DFT results

Q: What does r2SCAN+rVV10 with HSE06 band edges give for the Ti3AlC (100) (Pm-3m)/indium antimonide (100) (F-43m) interface (remark: this method failed a lab check: a barrier's change between two metals on one substrate)?
A: The barrier height Φ_Bn is -0.15 eV and the barrier height Φ_Bp is 0.24 eV.

Q: What does r2SCAN with HSE06 band edges give for Ta2C on InAlAs2(001) (remark: this method failed its lab check)?
A: The barrier height Φ_Bn is 0.56 eV and the barrier height Φ_Bp is 0.80 eV.

Task: estimate the r2SCAN with HSE06 band edges result for the TiOs/aluminum nitride (000-1) metal-semiconductor junction (remark: this method failed its lab check).
Answer: barrier height Φ_Bn 2.73 eV and barrier height Φ_Bp 2.87 eV

Task: estimate the r2SCAN+rVV10 with HSE06 band edges result for the LuRh2 (110) (Fd-3m)/RbLuO2 (10-14) (R-3m) interface (remark: this method failed a lab check: a barrier's change between two metals on one substrate).
Answer: barrier height Φ_Bn 2.13 eV and barrier height Φ_Bp 3.04 eV

Task: estimate the r2SCAN with HSE06 band edges result for the niobium monoxide/gallium arsenide (001) metal-semiconductor junction (remark: this method failed its lab check).
Answer: barrier height Φ_Bn 0.75 eV and barrier height Φ_Bp 0.48 eV

Q: What does r2SCAN+rVV10 with HSE06 band edges give for the tantalum disulfide (0001) (P6_3/mmc)/ceria (111) (Fm-3m) interface (remark: this method failed a lab check: a barrier's change between two metals on one substrate)?
A: The barrier height Φ_Bn is 2.25 eV and the barrier height Φ_Bp is 1.23 eV.

Q: What does r2SCAN+rVV10 with HSE06 band edges give for the ScPt3 (111) (Pm-3m)/Ba5Ta4O15 (0001) (P-3m1) interface (remark: this method failed a lab check: a barrier's change between two metals on one substrate)?
A: The barrier height Φ_Bn is 0.30 eV and the barrier height Φ_Bp is 4.05 eV.

Q: What does r2SCAN+rVV10 with HSE06 band edges give for the dinickel silicide (001) (Pnma)/potassium sulfate (010) (Pnma) interface (remark: this method failed a lab check: a barrier's change between two metals on one substrate)?
A: The barrier height Φ_Bn is 2.82 eV and the barrier height Φ_Bp is 4.76 eV.